Simulation summary

Fe6GeZn (space group P4/mmm) by PET-OMat-S (machine-learned potential) → cell volume V 97.06 Å³, number of formula units Z 1
CuF4Mn (space group P2_1/c) by r²SCAN → cell volume V (Z = 2) 134.2 Å³
MoNbS8W2 (space group P3m1) by GFN1-xTB (tight binding) → cell volume V (Z = 1) 204.0 Å³
Ge2La2Pd3 (space group C2/m) by r²SCAN → cell volume V 289.7 Å³, number of formula units Z 2